PET-OMat, by thermodynamic integration gives orthorhombic NiTaB (space group #63) a melting temperature from a universal interatomic potential of 1966 K, a latent heat of fusion (universal MLIP) of 105.0 kJ/mol and a solid-to-liquid volume change predicted by a foundation-model potential of 5.4 %.

PET-MAD, by thermodynamic integration gives hexagonal Sc3B5C (space group #189) a melting temperature from a universal interatomic potential of 2542 K, a latent heat of fusion (universal MLIP) of 483.3 kJ/mol and a solid-to-liquid volume change predicted by a foundation-model potential of 22.7 %.

PET-MAD, by thermodynamic integration predicts that LaRhGe3 (space group I4mm) has a melting temperature from a universal interatomic potential of 1423 K, a latent heat of fusion (universal MLIP) of 131.0 kJ/mol and a solid-to-liquid volume change predicted by a foundation-model potential of 8.0 %.

PET-MAD, by thermodynamic integration gives cubic RhZrAs (space group #216) a melting temperature from a universal interatomic potential of 1833 K, a latent heat of fusion (universal MLIP) of 116.7 kJ/mol and a solid-to-liquid volume change predicted by a foundation-model potential of -0.3 %.

PET-MAD, by thermodynamic integration predicts that trigonal Cu2ZrP2 (space group #164) has a melting temperature from a universal interatomic potential of 1753 K, a latent heat of fusion (universal MLIP) of 123.0 kJ/mol and a solid-to-liquid volume change predicted by a foundation-model potential of 3.4 %.

PET-OMat, by thermodynamic integration gives tetragonal Pd2NpGe2 (space group #139) a melting temperature from a universal interatomic potential of 937 K, a latent heat of fusion (universal MLIP) of 69.0 kJ/mol and a solid-to-liquid volume change predicted by a foundation-model potential of 0.1 %.